Calculated properties

| Crystal | Symmetry | Theory | Remark | Cell volume [Å³] | Number of atoms in the cell |
|---|---|---|---|---|---|
| cubic Mn | Im-3m, cubic | PBE | not the ground state | 22.04 | 2 |